Calculated properties

Crystal & Symmetry & Functional & Result \\
\hline
rhombohedral Hf$_{3}$Pd$_{2}$Zn$_{7}$ & R-3m, rhombohedral & r2SCAN & first-neighbor distance r(Zn–Zn) 2.52 Å; Pd–Zn nearest-neighbor distance 2.58 Å; Hf–Pd nearest-neighbor distance 2.95 Å; Hf–Zn nearest-neighbor distance 2.98 Å \\
rhombohedral Na$_{2}$TlYBr$_{6}$ & R3, rhombohedral & r2SCAN+rVV10 & Y–Br nearest-neighbor distance 2.80 Å; Na–Br nearest-neighbor distance 2.88 Å; Tl–Br nearest-neighbor distance 3.18 Å \\
tetragonal MgMn$_{3}$C & P4mm, tetragonal & r2SCAN & Mn–C nearest-neighbor distance 1.94 Å; Mg–Mn nearest-neighbor distance 2.83 Å \\
SrIrZnSn2 & P4/nmm & r2SCAN & Ir–Sn nearest-neighbor distance 2.61 Å; Zn–Sn nearest-neighbor distance 2.78 Å; Sr–Sn nearest-neighbor distance 3.47 Å \\
orthorhombic BaAg$_{2}$SnTe$_{4}$ & I222, orthorhombic & r2SCAN+rVV10 & Ag–Te nearest-neighbor distance 2.72 Å; Sn–Te nearest-neighbor distance 2.76 Å; Ba–Te nearest-neighbor distance 3.61 Å \\
rhombohedral Ca$_{4}$MnTa$_{3}$N$_{8}$ & R-3m, rhombohedral & r2SCAN & Ta–N nearest-neighbor distance 2.14 Å; Mn–N nearest-neighbor distance 2.24 Å; Ca–N nearest-neighbor distance 2.38 Å \\
tetragonal SrAgF$_{4}$ & I4/mcm, tetragonal & r2SCAN & Ag–F nearest-neighbor distance 2.09 Å; Sr–F nearest-neighbor distance 2.49 Å \\
tetragonal MnPd$_{5}$Zn$_{4}$ & P4/mmm, tetragonal & r2SCAN & Pd–Zn nearest-neighbor distance 2.63 Å; Mn–Pd nearest-neighbor distance 2.72 Å \\